Compound & Space group & Case & Method & Remark & Result \\
\hline
RaSe$_{2}$ & C2/c & - & r2SCAN+rVV10 & - & electrons per atom (filled shells, Se 4p) 4.8; band centre from the valence band top (filled shells, Se 4p) -1.93 eV \\
(111)-oriented WTa surface & Cmmm & - & r2SCAN+rVV10 & - & work function 4.91 eV \\
MgAg5Al2 & Immm & (110) surface & r2SCAN & - & surface energy 0.81 J/m² \\
OsAgO$_{3}$ & R$\bar{3}$c & - & r2SCAN & - & shear modulus 81 GPa; Young's modulus 217 GPa \\
Zr2CAs & P63/mmc & - & r2SCAN & - & bulk modulus 169 GPa \\
Rh$_{5}$Y$_{2}$As$_{2}$ & P4/mmm & - & r2SCAN & - & width of hyperbolic range 0.00 eV; mean interband ε2 from 800 to 2500 nm 46 \\
Heusler Co$_{2}$FeGe & Fm$\bar{3}$m & - & HSE06 & - & calculated band gap 0.00 eV \\
Cd$_{2}$HgTe$_{2}$Se & Cmc2$_{1}$ & - & r2SCAN+SOC & The undoped crystal's own electrons and holes change the coefficient by 10 μV/K or more up to 10¹⁸ per cm³ at 600 K and up to 10¹⁹ at 900 K, and the second set's often at heavier doping and lower temperature too. Those values, of which some even have their sign reversed, hang on the gap, and on giving electrons and holes the same relaxation time. r2SCAN usually makes a gap too narrow. HSE06 gives these bands a gap of 0.78 eV & undoped conductivity over relaxation time (c, 300 K) 0.00026 ×10¹⁸ per Ω m s; undoped conductivity over relaxation time (c, 600 K) 0.051 ×10¹⁸ per Ω m s; undoped conductivity over relaxation time (c, 900 K) 0.35 ×10¹⁸ per Ω m s \\